formula; space group; case; method; remark; result
Sc4Ba3O9; R-3, No. 148; -; GGA-PBE; -; V/N 14.7 Å³ per atom
iron germanide (FeGe); I-4m2, No. 119; NM calculation; r²SCAN; -; E_f 0.89 eV/atom
Cd2MgSe3; P21, No. 4; [010] axis strained uniaxially by -1%; GGA-PBEsol; doubtful: it relaxed to a cell whose proportions differ from the given one's by over 8%; theoretical Eg^dir 1.173 eV
AgCsBr2; P4/nmm, No. 129; -; r²SCAN+rVV10; -; "density 4.80 g/cm3; energy relative to competing phases -3 meV atom⁻¹; E_coh 2.98 eV/atom"